[DD-RSH-CAM] β-SrNH, substitutional lithium impurity at the strontium site: E(1+/1−) - E_VBM = 1.09 eV, E_CBM - E(1+/1−) = 3.02 eV
[r2SCAN+rVV10] a-Sn0.34Ga0.33In0.33Ox (remark: a learned potential made the glass): volumetric mass density = 6.33 g cm⁻³
[r2SCAN] Ru2DySi2 [I4/mmm]: reflectivity for light of wavelength 450 nm = 38 %, reflectivity for light of wavelength 550 nm = 46 %, reflectivity for light of wavelength 633 nm = 47 %, reflectivity for light of wavelength 650 nm = 46 %
[r2SCAN] La2IrZn3Ga4 [P-4m2]: second-order elastic constant C11 = 138 GPa, second-order elastic constant C12 = 46.8 GPa, second-order elastic constant C13 = 79.1 GPa, second-order elastic constant C33 = 129 GPa, second-order elastic constant C44 = 46.6 GPa, second-order elastic constant C66 = 38.4 GPa
[r2SCAN] Sn2PtZr6 [P-62m]: interband imaginary permittivity ε″ at 0.5 eV = 45, interband imaginary permittivity ε″ at 0.75 eV = 32, interband imaginary permittivity ε″ at 1 eV = 25, interband imaginary permittivity ε″ at 1.25 eV = 28, interband imaginary permittivity ε″ at 1.5 eV = 28, interband imaginary permittivity ε″ at 2 eV = 18
[r2SCAN shifted to the HSE06 gap] Hg4As2O7 [Pnma]: calculated absorption onset relative to the band gap = 0.27 eV, direct optical absorption onset E_onset at 10 μm⁻¹ = 3.65 eV, α at 589 nm (direct transitions only) = 0.00 per μm, ideal solar conversion efficiency of a 0.5 micron thick PV cell without phonon-assisted absorption = 11.0 %
[r2SCAN] Cu2RhY [I4/mmm]: formation enthalpy = -0.34 eV/atom
[PBEsol] Nb, substitutional aluminum dopant, substituted fraction x = 1/32: substitutional energy = -0.78 eV